Compound  Space group  Case  Functional  Result
ordered PbZr0.75Ti0.25O3  Cm  -  r²SCAN  field gradient Vzz (Ti) 3.98 ×10²¹ V/m²; field gradient's asymmetry (Ti) 0.27; quadrupole coupling size (Ti) 23.7 MHz; highest NQR line (Ti) 5.05 MHz
HfMnCoPt  Pmmm  +1% isotropic strain within the (001) plane  WC  net moment 0.95 μB/atom